DFT results

[r2SCAN meta-GGA] CoCu in P3m1, trigonal: volume of the unit cell (Z = 4) = 88.88 Å³
[DFT (PBE)] WFeP in P-62m: conventional cell volume (Z = 3) = 110.3 Å³
[r2SCAN+rVV10] Mg2Sn2As3P in C2: volume of the unit cell = 426.9 Å³, number of formula units Z = 2
[PET-OMat-S (machine-learned potential)] La6SbTe3S2 in C2/m: unit cell volume (24 atoms) = 749.9 Å³, volume per atom = 31.25 Å³
[DFT (PBE)] B2 MgY: cell volume V = 54.97 Å³, number of atoms in the cell = 2
[r2SCAN+rVV10] HgIn2TaSe2 in P-6m2, hexagonal: conventional cell volume (Z = 1) = 145.1 Å³, volume per atom = 24.19 Å³
[r2SCAN meta-GGA] NbPd3Au5 in Imm2: unit cell volume (Z = 2) = 299.1 Å³
[HSE06+D3(BJ)] ZrSnPt3Se10 in P3m1, trigonal: cell volume V (Z = 1) = 316.7 Å³
[DFT (PBE)] CdHgS2 in P3m1, trigonal: volume of the unit cell = 105.9 Å³, number of formula units Z = 1
[PBE+D3(BJ)] Sb2SSeI2 in Pmc21, orthorhombic: conventional cell volume = 357.8 Å³, number of atoms in the cell = 12
[HSE06 hybrid DFT] TiZnAl in P63/mmc, hexagonal: volume of the unit cell = 92.34 Å³, number of atoms in the cell = 6
[r2SCAN meta-GGA] calcium metaborate in P6/mcc, hexagonal: volume of the unit cell (Z = 6) = 1118 Å³, volume per atom = 26.61 Å³
[DFT-LDA] LiYS2 in I41/amd, tetragonal: cell volume (Z = 4) = 307.9 Å³
[r2SCAN+rVV10] Ba5H2Se3F10 in P1, triclinic: cell volume = 363.0 Å³, number of atoms in the cell = 20, volume per atom = 18.15 Å³
[r2SCAN+U] SrCr2SnO6 in R3, rhombohedral: unit cell volume (hexagonal axes) = 344.7 Å³, number of atoms in the cell = 30
[r2SCAN meta-GGA] Sc4ZnS2 in Cmcm, orthorhombic: unit cell volume = 548.0 Å³, number of formula units Z = 4, volume per atom = 19.57 Å³
[MS-PBEl] PtSbSe in Pmn21, orthorhombic: unit cell volume = 133.7 Å³, number of formula units Z = 2
[DFT (PBEsol)] Ru3GaGe2 in P63/mmc: unit cell volume = 197.3 Å³, number of atoms in the cell = 12
[PET-OMAD-S (machine-learned potential)] ZrAg2 in I4/mmm: unit cell volume (6 atoms) = 109.6 Å³, volume per atom = 18.26 Å³
[HSE06+D3] SbBrCl2 in Pnma, orthorhombic: unit cell volume = 468.6 Å³, number of formula units Z = 4, volume per atom = 29.29 Å³
[r2SCAN meta-GGA] NbIr3 in Pm-3m, cubic: unit cell volume (4 atoms) = 59.29 Å³, volume per atom = 14.82 Å³
[rev-vdW-DF2] Sn2Si4C5Ge in Cm, monoclinic: cell volume (Z = 2) = 335.6 Å³, volume per atom = 13.98 Å³
[r2SCAN meta-GGA] Li7Pt2As3 in Imm2, orthorhombic: cell volume (24 atoms) = 333.6 Å³
[DFT (PBEsol)] Y2Si in R-3m, rhombohedral: cell volume V (hexagonal axes) = 257.4 Å³, number of atoms in the cell = 9, volume per atom = 28.60 Å³